DFT results

Calculations on intermetallic NiAl4Pb [P4/mmm] with PET-OMat-S (machine-learned potential) yield a cell volume of 118.6 Å³, a number of atoms in the cell of 6 and a volume per atom of 19.76 Å³.